{"formula": "YRu2O6 (yttrium ruthenium oxide)", "sg": "P-31m", "xc": "r2SCAN+DMFT at 600 K with no U on the anions", "remark": "as a metal, which may be false", "daylight transmittance at a film thickness of 10 nm from dynamical mean-field theory [%]": 77.8, "PM-phase bandgap E_g in the DMFT calculation of optical spectra [eV]": 0.0}